| Compound | Space group | Theory | Result |
|---|---|---|---|
| TcHBrCl6 | P1 | r2SCAN+rVV10 | m*_DOS (electrons) 11 m_0; effective density of states in the conduction band at 300 K 8.8e+20 cm^-3; gap to the next-higher conduction band in the same spin channel 0.04 eV; hole effective mass mp* 19 m_0; hole density-of-states effective mass 13 m_0; 300 K effective density of valence-band states NV 1.2e+21 cm^-3 |
| Rb3PbHg2F9 | P-3m1 | r2SCAN | m*_DOS (electrons) 0.42 m_0; effective density of states in the conduction band at 300 K 6.9e+18 cm^-3; energy separation to the next conduction band 2.57 eV; hole effective mass mp* 0.83 m_0; hole density-of-states effective mass 1.3 m_0; 300 K effective density of valence-band states NV 3.7e+19 cm^-3 |
| CrZrO4 | P1 | r2SCAN+U | m*_DOS (electrons) 7.6 m_0; effective density of states in the conduction band at 300 K 5.3e+20 cm^-3; gap to the next-higher conduction band in the same spin channel 0.01 eV; energy offset to the CBM of the other spin channel 1.58 eV; hole effective mass mp* 8.8 m_0; hole density-of-states effective mass 5.3 m_0 |
| BeSe | P63/mmc | r2SCAN | m*_DOS (electrons) 0.62 m_0; effective density of states in the conduction band at 300 K 1.2e+19 cm^-3; hole effective mass mp* 0.43 m_0; hole density-of-states effective mass 1.0 m_0; 300 K effective density of valence-band states NV 2.7e+19 cm^-3; energy separation between the two highest valence bands 0.30 eV |